DFT results

* HfZr3Sn2C2 in P3m1, Sn-119 Mossbauer data: r²SCAN average Mössbauer isomer shift (IS) referenced to CaSnO3 or SnO2 2.05 mm/s
* La2ScPd4Sn3 in P-4m2, Sn-119 Mossbauer data: r²SCAN average Mössbauer isomer shift (IS) referenced to CaSnO3 or SnO2 1.65 mm/s
* LaAu3Sn2 in Immm, Sn-119 Mossbauer data: r²SCAN average Mössbauer isomer shift (IS) referenced to CaSnO3 or SnO2 1.99 mm/s
* InSn4 in Cmmm, Sn-119 Mossbauer data: r²SCAN average Mössbauer isomer shift (IS) referenced to CaSnO3 or SnO2 2.55 mm/s
* AgBiSn2S4 in P2/m, Sn-119 Mossbauer data: r²SCAN average Mössbauer isomer shift (IS) referenced to CaSnO3 or SnO2 3.81 mm/s